Simulation summary

r²SCAN+rVV10 run on CsLaSiSe4 [P21] finished: V/N = 31.2 A^3/atom
r²SCAN run on Cr5 Si1 V6 [#71] finished: V/N = 12.6 A^3/atom
r²SCAN run on C1 Ce1 N1 Th1 [#160] finished: V/N = 17.9 A^3/atom
r²SCAN run on Al2 Ba2 O9 Sn1 Sr1 [#164], biaxial ε∥ = +1.5%, (0001) plane finished: V/N = 12.6 A^3/atom
r²SCAN run on La1 Sb2 Zn2 [#63] finished: V/N = 24.4 A^3/atom
PBEsol run on Co1 Mg2 Sc2 [#139] finished: V/N = 19.5 A^3/atom
r²SCAN run on Al11 Ca1 Pt1 [#12] finished: V/N = 17.1 A^3/atom
r²SCAN+rVV10 run on As1 La3 O1 P1 [#11] finished: V/N = 27.1 A^3/atom
PET-OMat-S (machine-learned potential) run on Al2 In1 P3 [#12], pressure: 1 GPa finished: V/N = 22.7 A^3/atom
r²SCAN+rVV10 run on Al2 Co3 Zr1 [#123] finished: V/N = 12.7 A^3/atom
PET-OMat-S (machine-learned potential) run on Ag2 Hg1 S2 Se2 Sn1 [#5] finished: V/N = 27.2 A^3/atom
r²SCAN run on Cu1 S5 Sr2 Ta1 [#36] finished: V/N = 21.7 A^3/atom
r²SCAN run on KRbSrCd2S4 [Cm] finished: V/N = 28.4 A^3/atom
rVV10 run on Ir1 Na2 Ni1 [#160] finished: V/N = 19.1 A^3/atom
r²SCAN run on Ba1 Mg1 Se2 [#62] finished: V/N = 29.9 A^3/atom
r²SCAN run on Pt2 Sc3 Si4 [#12] finished: V/N = 16.8 A^3/atom
SevenNet-0 (machine-learned potential) run on W2B3 [Imm2], +1% biaxial strain in the (100) plane finished: V/N = 10.1 A^3/atom
SevenNet-0 (machine-learned potential) run on Ga1 In4 Sc5 [#123] finished: V/N = 22.0 A^3/atom
r²SCAN+U run on ZrTiO3 [R-3m] finished: V/N = 11.4 A^3/atom
HSE03 run on magnesium germanium phosphide [#115], -1% [100] uniaxial strain finished: V/N = 21.8 A^3/atom
PET-OMAD-S (machine-learned potential) run on Mo3 Nb1 W2 [#38] finished: V/N = 15.8 A^3/atom
r²SCAN run on Cs3Re2SF10 [I4/mmm] finished: V/N = 21.6 A^3/atom
r²SCAN run on Ir1 Rh1 Ru1 W1 [#47] finished: V/N = 14.2 A^3/atom
PET-MAD-S 1.6+D3(BJ) (machine-learned potential) run on Ag2TiCl6 [R-3] finished: V/N = 22.8 A^3/atom